## Sr₂ZnSn₂OS₆ in P4̄2₁m
DFT (PBE) results
unit cell volume: 614.4 Å³
number of formula units Z: 2
volume per atom: 25.60 Å³

## ReGa₃ in Pnma
r2SCAN meta-GGA results
unit cell volume: 257.9 Å³
number of atoms in the cell: 16
volume per atom: 16.12 Å³

## Sn₂Zn₃O₅ in R3m
DFT (PBEsol) results
unit cell volume (hexagonal axes, Z = 3): 415.4 Å³

## Ca₃PtZn₂ in Pnma
r2SCAN meta-GGA results
unit cell volume: 620.6 Å³
number of formula units Z: 4

## Zr₄C₃Bi₂ in P3̄m1
r2SCAN meta-GGA results
unit cell volume: 168.8 Å³
number of formula units Z: 1

## zinc blende beryllium telluride
PET-OMAD-S (machine-learned potential) results
unit cell volume (Z = 4): 177.0 Å³
volume per atom: 22.13 Å³

## skippenite (Bi₂Se₂Te)
HSE06+D3(BJ) results
unit cell volume (hexagonal axes): 433.2 Å³
number of formula units Z: 3

## CdZn₂Sb₃ in P2₁/c
r2SCAN meta-GGA results
unit cell volume (24 atoms): 655.0 Å³

## zinc telluride in R3̄m
r2SCAN+D3(BJ) results
unit cell volume (hexagonal axes, Z = 6): 331.9 Å³

## BaSrNb₂O₆ in P4/mmm
r2SCAN meta-GGA results
unit cell volume: 134.7 Å³
number of formula units Z: 1
volume per atom: 13.47 Å³

## CaIn₂Ga₂ in P3̄m1
PET-OMAD-S (machine-learned potential) results
unit cell volume (5 atoms): 122.6 Å³

## ScRuNiIn in F4̄3m
DFT (PBEsol) results
unit cell volume: 247.2 Å³
number of formula units Z: 4